{"compound": "C3H6Cl4CuN2O", "space_group": "P21/c", "method": "r2SCAN+rVV10", "net magnetic moment [μB per formula unit]": 0.00}
{"compound": "Al4GeO8", "space_group": "P21/c", "method": "DFT-HSE06", "net moment [μB/formula unit]": 0.00}
{"compound": "intermetallic DyHf2Zr", "space_group": "Pmm2", "method": "DFT-r2SCAN", "remark": "another spin order may be lower", "total magnetic moment per formula unit [μB]": 5.08}
{"compound": "LaCu9Zn2", "space_group": "I41/amd", "method": "DFT-r2SCAN", "net magnetic moment per formula unit [μB]": 0.00}
{"compound": "Ca2VO3", "space_group": "Immm", "method": "DFT (LDA)", "net moment per formula unit [μB]": 0.00}
{"compound": "Au3Sb", "space_group": "Pmmn", "method": "DFT-r2SCAN", "total magnetic moment [μB/formula unit]": 0.00}
{"compound": "silver magnesium fluoride (AgMgF5)", "space_group": "P-1", "method": "DFT-r2SCAN", "magnetic moment [μB/formula unit]": 0.00}
{"compound": "CaIrO3 (calcium iridate)", "space_group": "Cmcm", "method": "DFT-r2SCAN", "remark": "in its own antiferromagnetic order", "magnetic moment [μB per formula unit]": 0.00}